DFT results

crystal & symmetry & functional & remark & result & measured \\
\hline
YSc2Se3Cl3 & Pmmn, #59 & r2SCAN+rVV10 & or more & highest hole effective mass in any crystal direction 50 m_0 & - \\
Sr3SnS4 & Fmm2, #42 & r2SCAN & - & highest hole effective mass in any crystal direction 3.47 m_0; energy separation to the next band at the valence band maximum 2.15 eV; minimum energy separation to the next conduction band for states near the CBM 0.01 eV; smallest energy separation to the next band among states near the valence band maximum 1.97 eV; max(m_e*, m_h*) over all directions 3.71 m_0 & - \\
delafossite AgFeO2 & R-3m & r2SCAN & - & highest hole effective mass in any crystal direction 1.805 m_0; energy separation to the next band at the valence band maximum 0.38 eV & - \\
TlInCl2 & C2/m, #12 & r2SCAN & - & highest hole effective mass in any crystal direction 2.11 m_0; hole DOS mass 0.94 m_0; energy separation to the next band at the valence band maximum 1.12 eV; smallest energy separation to the next band among states near the valence band maximum 0.96 eV; avg. intralayer hole eff. mass 0.34 m_0 & - \\
Hg3(BO3)2 & R-3c, #167 & r2SCAN & - & highest hole effective mass in any crystal direction 8.08 m_0; energy separation to the next band at the valence band maximum 0.12 eV; minimum energy separation to the next conduction band for states near the CBM 1.53 eV; smallest energy separation to the next band among states near the valence band maximum 0.00 eV; energy separation between the CBM and the opposite-spin conduction band edge 0.00 eV; magnitude of the exchange splitting of the valence band edge 0.00 eV & - \\
BaMg2Bi2 & P-3m1, #164 & r2SCAN+rVV10 & - & highest hole effective mass in any crystal direction 0.60 m_0; energy separation to the next band at the valence band maximum 0.00 eV; minimum energy separation to the next conduction band for states near the CBM 0.34 eV; smallest energy separation to the next band among states near the valence band maximum 0.00 eV; larger of the average electron and hole effective masses 0.40 m_0; contrast in directionality between electrons and holes 4.0 & - \\
YAl3C3 & P63/mmc, #194 & r2SCAN+rVV10 & - & highest hole effective mass in any crystal direction 1.04 m_0; energy separation to the next band at the valence band maximum 0.28 eV; minimum energy separation to the next conduction band for states near the CBM 0.16 eV; smallest energy separation to the next band among states near the valence band maximum 0.19 eV; larger of the average electron and hole effective masses 0.37 m_0; contrast in directionality between electrons and holes 14.6 & - \\
BiBr2Cl & Pnma, #62 & r2SCAN+rVV10 & - & highest hole effective mass in any crystal direction 3.73 m_0; energy separation to the next band at the valence band maximum 0.12 eV; minimum energy separation to the next conduction band for states near the CBM 0.00 eV; smallest energy separation to the next band among states near the valence band maximum 0.00 eV; larger of the average electron and hole effective masses 2.46 m_0; ratio of the larger to the smaller of the average electron and hole effective masses 4.13 & - \\
SrCdSbBr & P-3m1 & a calculation of effective masses (r2SCAN on HSE06+D3's structure, without spin-orbit coupling) & - & highest hole effective mass in any crystal direction 46.67 m_0; energy separation to the next band at the valence band maximum 0.00 eV; minimum energy separation to the next conduction band for states near the CBM 0.90 eV; smallest energy separation to the next band among states near the valence band maximum 0.00 eV & - \\
MgZnSi2O6 & Pbcn, #60 & r2SCAN & - & highest hole effective mass in any crystal direction 14.77 m_0; energy separation to the next band at the valence band maximum 0.02 eV; minimum energy separation to the next conduction band for states near the CBM 1.46 eV; smallest energy separation to the next band among states near the valence band maximum 0.00 eV; energy separation between the CBM and the opposite-spin conduction band edge 0.00 eV; magnitude of the exchange splitting of the valence band edge 0.00 eV & - \\
CsAuO2 & Cmcm, #63 & r2SCAN & - & highest hole effective mass in any crystal direction 27.03 m_0; energy separation to the next band at the valence band maximum 0.21 eV; minimum energy separation to the next conduction band for states near the CBM 0.00 eV; smallest energy separation to the next band among states near the valence band maximum 0.00 eV; energy separation between the CBM and the opposite-spin conduction band edge 0.00 eV; magnitude of the exchange splitting of the valence band edge 0.00 eV & - \\
NaSnSb & P63mc, #186 & r2SCAN+rVV10 & - & highest hole effective mass in any crystal direction 2.61 m_0; energy separation to the next band at the valence band maximum 0.91 eV; minimum energy separation to the next conduction band for states near the CBM 1.11 eV; smallest energy separation to the next band among states near the valence band maximum 0.12 eV; p-type Fermi surface complexity factor N_v*K* 19.8 & - \\
CsCu2Cl3 & Cmcm, #63 & r2SCAN+rVV10 & - & highest hole effective mass in any crystal direction 7.64 m_0; energy separation to the next band at the valence band maximum 0.19 eV; minimum energy separation to the next conduction band for states near the CBM 1.92 eV; smallest energy separation to the next band among states near the valence band maximum 0.10 eV & - \\
CaSnN2 & R-3m, #166 & r2SCAN & - & highest hole effective mass in any crystal direction 0.89 m_0; energy separation to the next band at the valence band maximum 0.48 eV; minimum energy separation to the next conduction band for states near the CBM 2.24 eV; smallest energy separation to the next band among states near the valence band maximum 0.00 eV & - \\
TlOBr & R-3m, #166 & r2SCAN+rVV10 & - & highest hole effective mass in any crystal direction 26.408 m_0 & - \\
Rb2ZrO3 & Cmc21, #36 & r2SCAN & - & highest hole effective mass in any crystal direction 36.99 m_0; energy separation to the next band at the valence band maximum 0.19 eV; minimum energy separation to the next conduction band for states near the CBM 0.91 eV; smallest energy separation to the next band among states near the valence band maximum 0.02 eV & - \\
HgVO3 & P-1 & r2SCAN+rVV10 & or more & highest hole effective mass in any crystal direction 50 m_0 & - \\
Na3La3Sn2S8 & R3m, #160 & r2SCAN & - & highest hole effective mass in any crystal direction 0.30 m_0; energy separation to the next band at the valence band maximum 1.91 eV; minimum energy separation to the next conduction band for states near the CBM 0.11 eV; smallest energy separation to the next band among states near the valence band maximum 1.78 eV; max(m_e*, m_h*) over all directions 0.57 m_0 & - \\
CuSe2Cl & P21/c, #14 & r2SCAN+rVV10 & - & highest hole effective mass in any crystal direction 14.88 m_0; energy separation to the next band at the valence band maximum 0.07 eV; minimum energy separation to the next conduction band for states near the CBM 0.23 eV; smallest energy separation to the next band among states near the valence band maximum 0.00 eV & - \\
zinc-blende InP & - & r2SCAN+rVV10 & - & highest hole effective mass in any crystal direction 0.47 m_0; energy separation to the next band at the valence band maximum 0.00 eV; minimum energy separation to the next conduction band for states near the CBM 3.20 eV; smallest energy separation to the next band among states near the valence band maximum 0.00 eV; energy separation between the CBM and the opposite-spin conduction band edge 0.00 eV; magnitude of the exchange splitting of the valence band edge 0.00 eV & hole mass 0.64 m_e (density-of-states) \\
LiBaAs & P-6m2, #187 & r2SCAN+rVV10 & - & highest hole effective mass in any crystal direction 1.48 m_0; energy separation to the next band at the valence band maximum 0.51 eV; minimum energy separation to the next conduction band for states near the CBM 1.62 eV; smallest energy separation to the next band among states near the valence band maximum 0.41 eV; larger of the average electron and hole effective masses 0.28 m_0; contrast in directionality between electrons and holes 1.7 & - \\
InGa2Se2S & P1, #1 & r2SCAN+rVV10 & - & highest hole effective mass in any crystal direction 1.97 m_0; energy separation to the next band at the valence band maximum 1.30 eV; minimum energy separation to the next conduction band for states near the CBM 0.50 eV; smallest energy separation to the next band among states near the valence band maximum 1.20 eV; average in-plane electron effective mass 0.16 m_0 & - \\
KInClF3 & Cmcm, #63 & r2SCAN+rVV10 & or more & highest hole effective mass in any crystal direction 50 m_0 & - \\